Computed values

Compound & Symmetry & Functional & Result \\
\hline
tetragonal AlCoRu & I4mm, tetragonal & BEEF-vdW & volume of the unit cell (Z = 2) 77.34 Å³; volume per atom 12.89 Å³ \\
monoclinic La2O6SnSr & P21/c, monoclinic & SevenNet-0 (machine-learned potential) & volume of the unit cell (20 atoms) 321.2 Å³ \\
orthorhombic CuMg3Ni2Y6 & Cmmm, orthorhombic & r²SCAN & volume of the unit cell 572.6 Å³; number of atoms in the cell 24; volume per atom 23.86 Å³ \\
orthorhombic Al3CoNiRh & Immm, orthorhombic & GGA-PBEsol & volume of the unit cell 293.4 Å³; number of atoms in the cell 24 \\
monoclinic Ge2Hg2OSe & P21/m, monoclinic & GGA-PBEsol & volume of the unit cell 278.7 Å³; number of atoms in the cell 12 \\
monoclinic Cs3KO8 & C2, monoclinic & GGA-PBEsol & volume of the unit cell 484.6 Å³; number of formula units Z 2 \\
orthorhombic GaPtSrY & Amm2, orthorhombic & GGA-PBEsol & volume of the unit cell 201.5 Å³; number of formula units Z 2 \\
trigonal MgP2Zn2 & P-3m1, trigonal & GGA-PBE & volume of the unit cell (Z = 1) 88.20 Å³; volume per atom 17.64 Å³ \\